Crystal  Space group  Functional  r2SCAN+U-derived photon energy of Mn(II) emission [eV]
monoclinic Au2 Hf1 Mg1 O4  C2/c  r²SCAN+U, scaled to measurement  1.66
Ca$_{3}$Ga$_{2}$Si$_{3}$O$_{12}$ garnet  -  r²SCAN+U, scaled to measurement  2.13
tetragonal Al2 Ca3 O6  I4/mmm  r²SCAN+U, scaled to measurement  1.64
MgSn(BO3)2  R-3  r²SCAN+U, scaled to measurement  1.94